Simulation summary

The (001) surface of ZrVAs (space group I4/mmm) was studied in RPBE, where its H adsorption energy (RPBE) equals -0.09 eV.
NaTCM (space group P6₃22) was studied in DFT-r2SCAN (remark: without LO-TO splitting), where its highest Γ-point phonon frequency equals 2284 cm⁻¹.
Within r2SCAN+rVV10, YMoBO₆ (space group P2₁) is found to have an average volume per atom of 11.4 A^3/atom.
Within DFT-r2SCAN, TaZr₂C₂N (space group P3m1) is found to have an enthalpy of formation of -1.20 eV atom⁻¹.
Within DFT-PBE, Ce₂Os₃Ir (space group P6₃/mmc) is found to have a B0 of 200 GPa.
TiVBr6 (space group P1) was studied in r2SCAN+U+rVV10 (remark: the magnetic order is undecided), where its maximum magnetic moment on an individual atom equals 1.87 μB, its magnetisation μ0M equals 0.15 T and its energy change from FM to the most stable non-FM ordering equals 0.0 meV per magnetic atom.
Within r2SCAN+U, Pb₂ZrVO₆ (space group I4mm) is found to have an energy change from FM to the most stable non-FM ordering of -6 meV per magnetic atom.
Within WC, CuZnSTe (space group R3m) is found to have a DOS near EF (about ±0.2 eV) of 0.595 states/eV per atom and a Fermi velocity averaged over the Fermi surface of 4.237 10⁵ m/s.
Within DFT-r2SCAN, Sr₂Cl (space group P3̄m1) is found to have an enthalpy of formation of -1.34 eV atom⁻¹.
Sr₃Fe₂O₅(OH)₂ (space group I4/mmm) was studied in DFT-PBE, where its net spin moment equals 0.00 μB per atom.
Within r2SCAN+U+rVV10 fit to orders, Monte Carlo, chromium(III) vanadate (space group Cc) is found to have a Curie temperature from energy mapping of 74 K.
Within PW91, NiAs-type scandium monotelluride is found to have a B0 of 63 GPa.
Within DFT-PBEsol, hcp hafnium metal (remark: without LO-TO splitting) is found to have a highest Γ-point phonon frequency of 106 cm⁻¹.
CuTiTe₂ (space group P3m1) was studied in DFT-r2SCAN, where its maximum magnetic moment on an individual atom equals 0.96 μB, its magnetisation μ0M equals 0.12 T, its Fermi-level spin polarization magnitude equals 96 % and its energy change from FM to the most stable non-FM ordering equals 6 meV per magnetic atom.
RbBaTeCl (space group R3m) was studied in the Bethe-Salpeter equation (on r2SCAN's bands), where its BSE binding energy of the lowest singlet exciton equals 0.469 eV, its energy of the first bright exciton relative to the lowest singlet exciton equals 2 meV, its total oscillator strength of the first bright excitonic transition equals 0.11 per nm³, its polarization-maximized oscillator strength of the lowest bright excitonic transition equals 0.2 per nm³ and its E(S1) − E(T1) equals 40.2 meV.
ordered Mg₀.₅Zn₀.₅Se (space group P3m1) (biaxially strained by +2% in the (0001) plane) was studied in DFT (LDA), where its calculated energy gap equals 1.26 eV.